Calculated properties

At the r2SCAN level, SrZn₂ (P4₂/mmc, no. 131) shows a magnetic moment of 0.00 μB/formula unit.
At the r²SCAN+rVV10 level, Ni2GaAlS5 (Pmc21) (remark: the magnetic order is undecided) shows a magnetic moment per formula unit of 0.00 μB.
According to r2SCAN, ScMgPtTl (F4̄3m, no. 216) has a net magnetic moment of 0.00 μB/formula unit.
According to r2SCAN, Eu₂Pd₂Cd (Immm, no. 71) has a magnetic moment of 14.46 μB per formula unit.
At the r2SCAN level, FeCoCd (P6₃/mmc, no. 194) (remark: another spin order may be lower) shows a net magnetic moment of 4.50 μB per formula unit.
At the PBEsol level, iron palladium (R3̄m, no. 166) shows a magnetic moment per formula unit of 3.14 μB.
At the r2SCAN level, Na₂US₃ (C2/m, no. 12) shows a magnetic moment per formula unit of 2.00 μB.
According to vdW-DF2, Cs2RuBr6 (Fm-3m) (remark: other calculations of this phase find no net moment) has a magnetic moment of 2.00 μB per formula unit.
At the HSE06 level, half-Heusler ErNiSb (F-43m) (remark: other calculations of this phase find no net moment) shows a magnetic moment of 3.00 μB per formula unit.
According to r²SCAN+U, Cu₃CoF₈ (P1, no. 1) has a magnetic moment of 0.00 μB per formula unit.
At the r2SCAN level, CuAl₂PN₄ (Pnma, no. 62) shows a total spin moment per formula unit of 0.00 μB.
According to r²SCAN+rVV10, Zr₂N₂Se (P3̄m1, no. 164) has a magnetic moment of 0.00 μB/formula unit.